crystal & symmetry & system & theory & remark & maximum zone-center phonon frequency (no LO-TO splitting) [cm⁻¹] \\
\hline
BaLaCuSe$_3$ & Cmcm, no. 63 & - & r2SCAN+rVV10 & without LO-TO splitting & 191 \\
CaLa$_2$InN & P4/mmm, no. 123 & - & HSE06 & without LO-TO splitting & 298 \\
RuCu$_2$Al & F$\bar{4}$3m, no. 216 & - & r2SCAN & without LO-TO splitting & 315 \\
TlBiP$_2$S$_6$ & P2$_1$, no. 4 & - & r2SCAN & without LO-TO splitting & 652 \\
Y2ZnIn & Fm-3m & +0.5% biaxial strain in the (110) plane & PBEsol & without LO-TO splitting & 156 \\
Ti$_2$InC MAX phase & - & - & PET-MAD, harmonic, on a structure that the potential relaxed and DFT didn't & without LO-TO splitting & 616 \\
Ir2AuZn3 & P4/mmm & - & HSE06 & without LO-TO splitting & 227 \\
Ga$_2$AlAs$_3$ & P$\bar{3}$m1, no. 164 & - & PBEsol & without LO-TO splitting & 217 \\
BaGe$_2$ & P$\bar{3}$m1, no. 164 & - & MACE-MPA-0 (machine-learned potential) & without LO-TO splitting & 170 \\
SrLaAuSeS$_2$ & Cmcm, no. 63 & - & r2SCAN+rVV10 & without LO-TO splitting & 268 \\
Hg$_2$Cu$_3$S$_5$ & R3m, no. 160 & - & PET-OMat-S (machine-learned potential) & without LO-TO splitting & 307 \\
full-Heusler Ba$_2$AuSb & - & - & PBEsol & without LO-TO splitting & 102 \\
Sr$_2$TaNbO$_7$ & Cm, no. 8 & biaxially strained by -4.5% in the (001) plane & r2SCAN & without LO-TO splitting & 902 \\
CaSc$_2$ZrO$_6$ & R3, no. 146 & - & r2SCAN & without LO-TO splitting & 660 \\
MnNbF$_6$ & P$\bar{1}$, no. 2 & - & r2SCAN+U & without LO-TO splitting & 626 \\
CdAs$_2$ & I4$_1$22, no. 98 & - & HSE06 & without LO-TO splitting & 265 \\
AsTe & I4/mmm, no. 139 & - & HSEsol & without LO-TO splitting & 238 \\
YWN3 & P21/m & - & r2SCAN & without LO-TO splitting & 962 \\
Tb(SO$_4$)F·H$_2$O & P2$_1$/c, no. 14 & - & r2SCAN & without LO-TO splitting & 3689 \\
LiGaSi$_2$O$_6$ clinopyroxene & C2/c, no. 15 & - & r2SCAN & without LO-TO splitting & 1113 \\
TiFeCoGa & F-43m & - & r2SCAN & without LO-TO splitting & 291 \\
Sr$_2$Pd$_3$ZnGe$_4$ & P$\bar{4}$m2, no. 115 & - & SevenNet-l3i5 (machine-learned potential) & without LO-TO splitting & 179 \\
V$_2$SiO$_4$ & Fd$\bar{3}$m, no. 227 & - & r2SCAN+U & without LO-TO splitting & 863 \\
KYP$_2$O$_7$ & P2$_1$/c, no. 14 & - & r2SCAN & without LO-TO splitting & 1219 \\
Mg$_3$Ni$_3$PdO$_8$ & R$\bar{3}$m, no. 166 & - & r2SCAN+U & without LO-TO splitting & 589 \\
CuZnAs & P63mc & - & SOGGA & without LO-TO splitting & 242 \\
Li2TlPO4 & I-42m & -1% uniaxial strain along [100] & PET-MAD-S 1.6 (machine-learned potential) & without LO-TO splitting & 966 \\
GeCPb6 & Cmm2 & - & PET-MAD-S 1.6 (machine-learned potential) & without LO-TO splitting & 685 \\
TlCdBiCl6 & P312 & - & PBEsol & without LO-TO splitting & 245 \\
LaSeBr & P4/nmm, no. 129 & - & r2SCAN+D3(BJ) & without LO-TO splitting & 193 \\
hcp Ag & - & - & PET-OMAD-S (machine-learned potential) & without LO-TO splitting & 171 \\
Ba$_4$B$_{11}$O$_{20}$F & Cmc2$_1$, no. 36 & - & r2SCAN & has imaginary modes; without LO-TO splitting & 1453 \\